Computed values

orthorhombic CrBiCaO₅ (Pbca); r²SCAN+U; V_zz at the Ca nucleus -1.23 ×10²¹ V/m²; asymmetry parameter η of the Ca EFG tensor 0.70; size of the Ca NMR quadrupolar coupling C_Q 1.21 MHz; highest Ca NQR frequency 0.247 MHz; V_zz at the Bi nucleus -60.4 ×10²¹ V/m²; asymmetry parameter η of the Bi EFG tensor 0.36
orthorhombic GaMg₄Si₃ (Pmm2); r2SCAN; V_zz at the Ga nucleus 3.45 ×10²¹ V/m²; asymmetry parameter η of the Ga EFG tensor 0.55; size of the Ga NMR quadrupolar coupling C_Q 14.3 MHz; highest Ga NQR frequency 7.47 MHz
monoclinic AgPmSrTe₃ (P2₁/m); r²SCAN+rVV10; V_zz at the Ag nucleus 1.90 ×10²¹ V/m²; asymmetry parameter η of the Ag EFG tensor 0.20; V_zz at the Sr nucleus -2.25 ×10²¹ V/m²; asymmetry parameter η of the Sr EFG tensor 0.36; size of the Sr NMR quadrupolar coupling C_Q 16.6 MHz; highest Sr NQR frequency 2.74 MHz
orthorhombic ZrZnSr₂S₅ (Cmc2₁); r2SCAN; V_zz at the Zn nucleus 8.58 ×10²¹ V/m²; asymmetry parameter η of the Zn EFG tensor 0.38; size of the Zn NMR quadrupolar coupling C_Q 25.3 MHz; highest Zn NQR frequency 7.40 MHz; V_zz at the Zr nucleus -5.72 ×10²¹ V/m²; asymmetry parameter η of the Zr EFG tensor 0.44
monoclinic AlBaSbSe₄ (P2₁/m); r²SCAN+rVV10; V_zz at the Ba nucleus -5.48 ×10²¹ V/m²; asymmetry parameter η of the Ba EFG tensor 0.94; size of the Ba NMR quadrupolar coupling C_Q 31.3 MHz; highest Ba NQR frequency 17.8 MHz; V_zz at the Al nucleus -1.40 ×10²¹ V/m²; asymmetry parameter η of the Al EFG tensor 0.09
CsEuAg2Te4 (P4mm); r²SCAN+rVV10; V_zz at the Eu nucleus 2.28 ×10²¹ V/m²; asymmetry parameter η of the Eu EFG tensor 0.00; size of the Eu NMR quadrupolar coupling C_Q 49.7 MHz; highest Eu NQR frequency 14.9 MHz
rhombohedral barium fluorosilicate (BaSiF₆) (R3̄m); r2SCAN; V_zz at the Ba nucleus 9.80 ×10²¹ V/m²; asymmetry parameter η of the Ba EFG tensor 0.00; size of the Ba NMR quadrupolar coupling C_Q 56.0 MHz; highest Ba NQR frequency 28.0 MHz; V_zz at the Si nucleus -0.21 ×10²¹ V/m²; asymmetry parameter η of the Si EFG tensor 0.00
tetragonal Ti₂Sr₂As₂OF₂ (I4/mmm); r2SCAN; V_zz at the Sr nucleus 1.15 ×10²¹ V/m²; asymmetry parameter η of the Sr EFG tensor 0.01; size of the Sr NMR quadrupolar coupling C_Q 8.49 MHz; highest Sr NQR frequency 1.41 MHz; V_zz at the Ti nucleus 6.32 ×10²¹ V/m²; asymmetry parameter η of the Ti EFG tensor 0.05